Calculated properties

GGA-PBEsol gives Tl3Al9N2 in P-3m1, #164 a cell volume V of 253.8 Å³ and a number of formula units Z of 1.
LAK predicts that PdBa2O3 in Immm, #71 has a conventional cell volume of 219.0 Å³ and a number of formula units Z of 2.
MACE-MPA-0 (machine-learned potential) predicts that MgPbCdO2ICl in Cm has a volume of the unit cell (14 atoms) of 335.4 Å³ and a volume per atom of 23.95 Å³.
r²SCAN predicts that Au3Mg4Sb in I4/mmm, #139 has a unit cell volume of 304.5 Å³ and a number of atoms in the cell of 16.
r2SCAN+rVV10 gives Ca2SF2 in P-3m1, #164 a unit-cell volume of 85.30 Å³ and a number of atoms in the cell of 5.
LDA gives anti-CdI2-type dititanium monoxide a cell volume V (Z = 1) of 34.70 Å³.
AM05 predicts that In2Cu2Sr in I4/mmm, #139 has a volume of the unit cell (10 atoms) of 216.1 Å³.
GGA-PBEsol gives GaIn3PSb3 in Pmm2, #25 a unit cell volume of 245.2 Å³, a number of atoms in the cell of 8 and a volume per atom of 30.65 Å³.